Compound	Symmetry	System	lab value	Functional	Remark	Result
SrCF	C2/m	(010) surface, 10.2 Å film	-	r²SCAN	-	surface energy 0.7 J/m2
Mg3IrPt2	Cmmm	-	-	r²SCAN	-	plasma frequency 5.74 eV; rms Fermi velocity 9.87 ×10⁵ m/s; resistivity times mean free path 15.5 ×10⁻¹⁶ Ω m²; lowest plasma frequency 5.44 eV; highest plasma frequency 5.93 eV; resistivity times mean free path along best axis 15.1 ×10⁻¹⁶ Ω m²
rhombohedral Ba2 N8 Np3 Sr1	R3m, no. 160	-	-	r²SCAN	-	volume 19 Å³/atom
orthorhombic calcium scandium oxide	Cmcm, no. 63	Fe_Sc	-	HSE06	-	transition level above valence band (+2/+1) 0.22 eV; transition level below conduction band (+2/+1) 4.27 eV; transition level above valence band (+1/0) 0.68 eV; transition level below conduction band (+1/0) 3.80 eV; transition level above valence band (0/-1) 2.82 eV; transition level below conduction band (0/-1) 1.67 eV
a-Ge13Sb5Se82	-	-	-	r2SCAN with HSE06's shift	a learned potential made the glass; this method failed a lab check: Tauc gap, between like materials	calculated Tauc gap 1.464 eV
monoclinic Ir3 Mg1 Sb3 Ta2	Cc, no. 9	Va_Ta, site 4a at 0.0 0.42 0.01, in the growth that favours it most	-	r2SCAN with HSE06 band edges	further charges may be stable	formation energy with Fermi level at valence band top (charge -2) 4.44 eV; formation energy with Fermi level at valence band top (charge -3) 5.01 eV
monoclinic F2 Li5 O8 P2 V1	P2_1/c, no. 14	-	-	HSE06	-	calculated least direct gap 3.61 eV
BaSr4O5	R-3m	-	-	HSE06	-	calculated least direct gap 4.23 eV
fcc Pt(111) on α-AlAsO4(01-12), lattice match 2	-	-	-	r2SCAN+rVV10	this method failed a lab check: work of separation	work of separation 1.34 J/m²
rhombohedral Cu1 F6 Rh1	R-3, no. 148	neutral H_i, 32-atom cell, from the pure elements	-	WC	doubtful: it includes the strain energy of another functional's geometry	formation energy -1.1 eV
triclinic Cs1 Mn1 O8 Ru2	P-1, no. 2	-	-	HSE06	-	calculated band gap 1.8 eV
C14H8AuFeN7	C2/m	-	-	r²SCAN	-	r2SCAN gap without the coupling 1.74 eV
orthorhombic nickel monogermanide	Pnma, no. 62	+1.6% biaxial strain in the (010) plane, other dimensions held	-	GGA-PBEsol	-	lowest optical phonon at the zone centre (negative if imaginary) 102.3 cm⁻¹
monoclinic Mo1 Nb2 O8	Cm, no. 8	-	-	HSE06	-	formation energy -2.4 eV/atom
La5Zn3	I4/mcm	-	-	r²SCAN	-	plasma frequency 2.44 eV; rms Fermi velocity 2.79 ×10⁵ m/s; resistivity times mean free path 25.2 ×10⁻¹⁶ Ω m²; lowest plasma frequency 2.12 eV; highest plasma frequency 2.99 eV; resistivity times mean free path along best axis 18.3 ×10⁻¹⁶ Ω m²
rhombohedral Ag1 As3 Ni3	R-3m, no. 166	-	-	r2SCAN+rVV10	-	volume 15 Å³/atom
ZrAs2	Pnma	-	-	r²SCAN	metallic, and in good metals electrons carry most of the heat	electronic thermal conductivity by Wiedemann Franz at 300 K 14 W/(m K); bulk over shear modulus 1.54; longitudinal sound speed 5.61 km/s; transverse sound speed 3.31 km/s; mean sound speed 3.67 km/s; Debye temperature 408 K; minimum lattice thermal conductivity 0.95 W/(m K)
Y6Pd2Zn	Immm	-	-	r²SCAN	-	plasma frequency 1.63 eV; rms Fermi velocity 1.58 ×10⁵ m/s; resistivity times mean free path 32.3 ×10⁻¹⁶ Ω m²; lowest plasma frequency 1.41 eV; highest plasma frequency 1.88 eV; resistivity times mean free path along best axis 26.8 ×10⁻¹⁶ Ω m²
orthorhombic Ga1 Nd1 Pt1	Pnma, no. 62	-	-	r²SCAN	metallic, and in good metals electrons carry most of the heat	bulk over shear modulus 3.75; longitudinal sound speed 3.70 km/s; transverse sound speed 1.64 km/s; mean sound speed 1.85 km/s; Debye temperature 200 K; minimum lattice thermal conductivity 0.51 W/(m K)
tetragonal lithium iron arsenide	P4/nmm, no. 129	-	-	r²SCAN	-	magnetic moment 0.0 μB/atom
orthorhombic Ag1 Fe1 O6 Se2	Pna2_1, no. 33	-	-	r2SCAN+U	-	formation energy -1.0 eV/atom
cubic ordered Hg0.25Cd0.75Te	P-43m, no. 215	holes	-	HSE06 with spin–orbit coupling	-	highest power factor over relaxation time (with a coefficient of at least 100 microvolt per K, 900 K) 30 ×10¹⁰ W/(m K² s)
WO3	R-3c	-	WO3 (P21/c): smallest direct gap 3.5 eV (direct optical gap, photoelectrochemical); WO3 (phase not stated): band gap 2.7 eV (indirect, approximate)	HSE06	-	calculated least direct gap 2.15 eV; calculated band gap with spin-orbit coupling 2.02 eV; calculated least direct gap with spin-orbit coupling 2.05 eV
(001) tetragonal Cu1 In3 P2 S2 surface	P-4m2, no. 115	-	-	r²SCAN	-	surface ionization energy 6.3 eV
monoclinic C13H16O3	P2_1, no. 4	-	-	r2SCAN with spin–orbit coupling	-	valence spin splitting 0.00 meV; conduction spin splitting 0.00 meV
C16H12I2	R-3m	-	-	r2SCAN+rVV10	-	electrons per atom (filled shells, C 2p) 3.0; electrons per atom (filled shells, H 1s) 0.7; band centre from the valence band top (filled shells, H 1s) -6.02 eV; electrons per atom (filled shells, I 5p) 5.1; band centre from the valence band top (filled shells, I 5p) -1.15 eV
Hg3BeTe4	I-42m	-	-	the study of doping limits (r2SCAN, against HSE06's band edges)	-	n-type doping limit below the conduction-band bottom -0.10 eV; p-type doping limit above the valence-band top -0.29 eV; higher doping limit -0.10 eV
tetragonal Au6 Mn1 Sn1	P4/mmm, no. 123	-	-	r²SCAN	-	plasma frequency 5.38 eV; rms Fermi velocity 7.64 ×10⁵ m/s; resistivity times mean free path 13.6 ×10⁻¹⁶ Ω m²; lowest plasma frequency 4.99 eV; highest plasma frequency 5.57 eV; resistivity times mean free path along best axis 12.8 ×10⁻¹⁶ Ω m²
Ca8In2Sn	C2/m	-	-	r²SCAN	-	elastic constant (C44) 26.4 GPa; elastic constant (C55) 10.8 GPa; elastic constant (C66) 22.9 GPa; elastic constant (C15) -6.8 GPa; elastic constant (C25) -0.4 GPa; elastic constant (C35) 1.4 GPa
monoclinic Ba1 H3 N3 Na1 O6 P3	C2/m, no. 12	-	-	r²SCAN	-	mean Bader basin volume (Na) 8.9 Å³; mean Bader basin volume (Ba) 24.2 Å³; mean Bader basin volume (P) 3.1 Å³; mean Bader basin volume (O) 17.4 Å³; mean Bader basin volume (N) 15.0 Å³; mean Bader basin volume (H) 2.7 Å³
orthorhombic As4 In2 Sr3	Pnnm, no. 58	at 300 K	-	r2SCAN+rVV10	-	lattice thermal conductivity (a) 1.5 W/(m K); lattice thermal conductivity (b) 1.6 W/(m K); lattice thermal conductivity (c) 3.4 W/(m K)
Ca3Ti2O7	Cmc21	-	refractive index 2.16 (at 589 nm, along c)	r2SCAN shifted to the HSE06 gap	-	refractive index at long wavelengths 2.11; electronic permittivity 4.45; refractive index at 589 nm 2.18; birefringence at long wavelengths 0.034; birefringence at 589 nm 0.035; Abbe number 23